Crystal, Space group, Method, Result
SiGe4C, P3m1, PET-MAD-S 1.6 (machine-learned potential), volume of the conventional unit cell (6 atoms) 112.0 Å³
Hf₂Ta₇C₆ (hafnium tantalum carbide), P1, DFT-r2SCAN, volume of the conventional unit cell 196.3 Å³; number of formula units Z 1
Ge₆Si₅C₅, Cm, DFT-r2SCAN, volume of the conventional unit cell 469.9 Å³; number of atoms in the cell 32
Zr₃FeSe₆ (zirconium iron selenide), R3̄, DFT-r2SCAN, "volume of the conventional unit cell (hexagonal axes, 30 atoms) 678.4 Å³"
CsNaCdS₂ (cesium sodium cadmium sulfide), P3m1, MS2, volume of the conventional unit cell (Z = 1) 142.3 Å³
BaY₂O₄ (barium yttrium oxide), Cmcm, DFT-r2SCAN, volume of the conventional unit cell (28 atoms) 442.5 Å³
Ta-W-Co compound Ta₅WCo₄, P4/mmm, DFT-PBEsol, volume of the conventional unit cell 143.6 Å³; number of atoms in the cell 10; volume per atom 14.36 Å³
Co-Pd-Pt-Ni compound Co₄Pd₅PtNi₂, P1, EAM (force field), volume of the conventional unit cell 157.1 Å³; number of formula units Z 1; volume per atom 13.09 Å³
Cu2Ga2S3Se, Pc, DFT-PBEsol, volume of the conventional unit cell (16 atoms) 304.7 Å³
InGa₂N₃ (indium gallium nitride), Cm, GFN1-xTB (tight binding), volume of the conventional unit cell 342.0 Å³; number of atoms in the cell 24
HfPtS₄ (hafnium platinum sulfide), P3̄m1, rVV10, volume of the conventional unit cell 126.5 Å³; number of atoms in the cell 6
CuS (copper sulfide), R3̄m, DFT-r2SCAN, "volume of the conventional unit cell (hexagonal axes, Z = 18) 610.6 Å³; volume per atom 16.96 Å³"
Co2NbMoS6, C2/m, r2SCAN+rVV10, volume of the conventional unit cell (Z = 16) 2597 Å³
RuPdGe (ruthenium palladium germanide), P4/nmm, PET-OMat-S (machine-learned potential), volume of the conventional unit cell 93.30 Å³; number of formula units Z 2
RuAu2Zn5, I4/mmm, DFT-r2SCAN, volume of the conventional unit cell (Z = 2) 233.9 Å³; volume per atom 14.62 Å³
Na3LiMo2O8, R-3m, DFT-r2SCAN, "volume of the conventional unit cell (hexagonal axes, 42 atoms) 533.4 Å³"
Si₃Ge, C2, DFT-r2SCAN, volume of the conventional unit cell 454.0 Å³; number of formula units Z 6
Pd-Al compound Pd₂Al₅, I4/mmm, DFT-PBEsol, volume of the conventional unit cell 212.1 Å³; number of formula units Z 2
La2CoSi2, C2/m, DFT-r2SCAN, volume of the conventional unit cell (20 atoms) 443.8 Å³
MnSn₂Te₄ (manganese tin telluride), C2/m, r2SCAN+rVV10, volume of the conventional unit cell 420.4 Å³; number of formula units Z 2
VTiC₂ (vanadium titanium carbide), P4/mmm, PET-MAD-S 1.6 (machine-learned potential), volume of the conventional unit cell (4 atoms) 38.37 Å³
Ni₂Ga₂S₅ (nickel gallium sulfide), P3̄m1, DFT-r2SCAN, volume of the conventional unit cell (Z = 1) 167.3 Å³
InSe (indium selenide), I4/mcm, DFT (LDA), volume of the conventional unit cell 410.7 Å³; number of formula units Z 8
MgIn₂ZrN₄ (magnesium indium zirconium nitride), I4̄2m, DFT-PBEsol, volume of the conventional unit cell (Z = 2) 236.1 Å³